DFT results

crystal  space group  system  method  remark  result
SrCa₂Ag  #99  -  PBEsol  -  resistivity times mean free path, ρλ (in the basal plane) 21.08 10⁻¹⁶ Ω m²; resistivity times mean free path, ρλ (along c) 18.93 10⁻¹⁶ Ω m²
TiPtRhZn  #119  -  r²SCAN  doubtful: two programs disagree under PBEsol  resistivity times mean free path, ρλ (in the basal plane) 45.85 10⁻¹⁶ Ω m²
Sc3RuCu2  P4/mmm  -  PBEsol  -  resistivity times mean free path, ρλ (in the basal plane) 10.43 10⁻¹⁶ Ω m²; resistivity times mean free path, ρλ (along c) 8.886 10⁻¹⁶ Ω m²; Poisson's ratio (Hill average) 0.300; longitudinal speed of sound in a polycrystal 5.438 km/s; transverse speed of sound in a polycrystal 2.906 km/s; elastic Debye temperature 380.8 K
Au₂AgGa  #166  -  PBEsol  -  resistivity times mean free path, ρλ (in the basal plane) 8.800 10⁻¹⁶ Ω m²; resistivity times mean free path, ρλ (along c) 10.83 10⁻¹⁶ Ω m²
LaTiSiGe₂  #119  -  PBEsol  -  resistivity times mean free path, ρλ (in the basal plane) 15.79 10⁻¹⁶ Ω m²; resistivity times mean free path, ρλ (along c) 23.51 10⁻¹⁶ Ω m²; Poisson's ratio (Hill average) 0.278; longitudinal speed of sound in a polycrystal 5.006 km/s; transverse speed of sound in a polycrystal 2.777 km/s; elastic Debye temperature 343.3 K
fcc Ca  #225  +1.5% [111] uniaxial strain  LDA  -  resistivity times mean free path, ρλ (in the basal plane) 12.99 10⁻¹⁶ Ω m²; resistivity times mean free path, ρλ (along c) 14.95 10⁻¹⁶ Ω m²; energy relative to the unstrained cell 0.745 meV/atom; uniaxial stress, positive in tension 0.516 GPa
NbCu  #123  in the unit cell of NbPt  r²SCAN  -  resistivity times mean free path, ρλ (in the basal plane) 5.051 10⁻¹⁶ Ω m²; resistivity times mean free path, ρλ (along c) 11.74 10⁻¹⁶ Ω m²
TiZnIn₂  #123  -  r²SCAN  -  resistivity times mean free path, ρλ (in the basal plane) 17.12 10⁻¹⁶ Ω m²; resistivity times mean free path, ρλ (along c) 17.18 10⁻¹⁶ Ω m²
PdNiGa₂  #123  -  r²SCAN  -  resistivity times mean free path, ρλ (in the basal plane) 7.923 10⁻¹⁶ Ω m²; resistivity times mean free path, ρλ (along c) 8.758 10⁻¹⁶ Ω m²
TaSi  P-6m2  -  LDA  -  resistivity times mean free path, ρλ (in the basal plane) 10.03 10⁻¹⁶ Ω m²; resistivity times mean free path, ρλ (along c) 14.76 10⁻¹⁶ Ω m²